r²SCAN+D3(BJ)-ATM gives a nanosheet of BiSb₃Se₄Te₂ (#8) (3-layer slab) a cleavage energy of 0.2 J/m2.
rev-vdW-DF2 gives a nanosheet of ZrS₃ (#11) (2-layer slab) a cleavage energy of 0.3 J/m2.